Calculated properties

Compound & Space group & Functional & Remark & Result \\
\hline
3R-WS2 & R3m & PET-OMAD-S+D3(BJ) (machine-learned potential) & - & cell volume V (hexagonal axes, Z = 3) 148.1 Å³; volume per atom 16.45 Å³ \\
CGeSi$_6$ & Cm & SevenNet-l3i5 (machine-learned potential) & - & cell volume V 294.6 Å³; number of atoms in the cell 16 \\
perovskite O$_3$RuY & - & r2SCAN & - & cell volume V (20 atoms) 229.1 Å³ \\
Co$_7$Fe & P4/mmm & SevenNet-l3i5 (machine-learned potential) & - & cell volume V (Z = 1) 87.71 Å³ \\
O$_6$Si$_2$Sn & C2 & PBE & - & cell volume V 267.9 Å³; number of atoms in the cell 18 \\
N$_3$YZr$_2$ & P-3m1 & MACE-MPA-0 (machine-learned potential) & - & cell volume V (6 atoms) 77.85 Å³ \\
ordered Zr$_{0.5}$Ti$_{0.5}$Si$_2$ & C2/m & SevenNet-0 (machine-learned potential) & - & cell volume V (24 atoms) 374.3 Å³ \\
GaInO$_6$Sc$_2$ & Cm & PBEsol & - & cell volume V 236.5 Å³; number of atoms in the cell 20 \\
alpha-titanium nitride bromide & Pmmn & vdW-DF-C09 & - & cell volume V 105.5 Å³; number of formula units Z 2 \\
Cl$_8$HfZr & P2 & PBE+D3(BJ) & - & cell volume V 272.6 Å³; number of formula units Z 1 \\
Hf$_5$MoSi$_4$ & P4/m & PBEsol & - & cell volume V (10 atoms) 169.1 Å³ \\
Ag$_3$Al$_2$Ga & Pmmn & r2SCAN & - & cell volume V (Z = 2) 198.1 Å³ \\
CdZn2O3 & Cmc21 & r2SCAN & - & cell volume V (Z = 4) 314.4 Å³; volume per atom 13.10 Å³ \\
B$_2$CsO$_6$V & Pmn2$_1$ & PBE+U & - & cell volume V (20 atoms) 313.4 Å³ \\
Be$_4$CuPt & F-43m & r2SCAN & - & cell volume V (24 atoms) 225.4 Å³ \\
GaSc$_2$Zr & Pmmm & r2SCAN & - & cell volume V 83.95 Å³; number of atoms in the cell 4; volume per atom 20.99 Å³ \\
CoCuTi$_2$ & P4/mmm & SevenNet-0 (machine-learned potential) & - & cell volume V (4 atoms) 54.69 Å³ \\
potassium hexachloromanganate(IV) & Fm-3m & r2SCAN+U+rVV10 & - & cell volume V 877.3 Å³; number of formula units Z 4 \\
NbPdGa & P-6m2 & PBEsol & - & cell volume V 46.21 Å³; number of atoms in the cell 3 \\
strontium germanate & Cmcm & HSE06 & - & cell volume V 314.8 Å³; number of atoms in the cell 20 \\
tetragonal Ni$_{2}$Cu$_{4}$Ti$_{2}$B & I4/mmm, No. 139 & SevenNet-l3i5 (machine-learned potential) & - & cell volume V 217.6 Å³; number of atoms in the cell 18 \\
FMnSe$_5$ & P1 & rev-vdW-DF2 & - & cell volume V (7 atoms) 165.6 Å³ \\
C35H4 & P-1 & r2SCAN+rVV10 & - & cell volume V 646.6 Å³; number of atoms in the cell 78 \\
CNNbZr & P4/mmm & PBEsol & - & cell volume V 45.72 Å³; number of atoms in the cell 4 \\
O$_5$RuTa & P2$_1$/c & r2SCAN+rVV10 & - & cell volume V 623.3 Å³; number of formula units Z 8 \\
Ga$_3$N$_4$Y & Pmmm & PBEsol & - & cell volume V (8 atoms) 86.51 Å³; volume per atom 10.81 Å³ \\
CuNbSbSi & Cmcm & r2SCAN+rVV10 & - & cell volume V 1057 Å³; number of atoms in the cell 64 \\
Ag$_3$Cu$_3$La$_2$Sr & P-62m & PET-OMAD-S (machine-learned potential) & doubtful: it relaxed to a cell whose proportions differ from the given one's by over 8% & cell volume V (9 atoms) 198.0 Å³; volume per atom 22.00 Å³ \\
LuBi2O4Cl & P4/mmm & PBE & - & cell volume V 135.8 Å³; number of atoms in the cell 8 \\
KO$_5$RbSrW & Ama2 & r2SCAN & - & cell volume V 654.8 Å³; number of atoms in the cell 36 \\
Mn$_6$PdRu & P-6m2 & MACE-MPA-0 (machine-learned potential) & - & cell volume V 101.5 Å³; number of atoms in the cell 8 \\
As$_2$AuCuSr$_2$ & P-6m2 & SCAN & - & cell volume V (6 atoms) 140.9 Å³ \\